Calculations on Zr2FeNiSb2 (#122) with DFT-r2SCAN yield a volume per atom of 18.8 Å³/atom.

With MACE-MPA-0 (machine-learned potential), we obtain for InAl3Sb4 (P-43m) a volume per atom of 31.3 Å³/atom.

Calculations on Y2In2Se5S (Cm) with HSE06+D3(BJ) yield a volume per atom of 26.9 Å³/atom.

With DFT-PBEsol, we obtain for CsOsBr6 (R-3m) (at 1 GPa) a volume per atom of 32.8 Å³/atom.

Calculations on Cu2CdPbS2Se2 (#5) with r2SCAN+rVV10+SOC yield a volume per atom of 23.3 Å³/atom.

With DFT-r2SCAN, we obtain for TaOs (Pm-3m) a volume per atom of 15.9 Å³/atom.

With r2SCAN+rVV10, we obtain for RbPbYCl6 (#163) a volume per atom of 33.6 Å³/atom.

Calculations on FeRuRhGa (#216) with DFT-r2SCAN yield a volume per atom of 13.3 Å³/atom.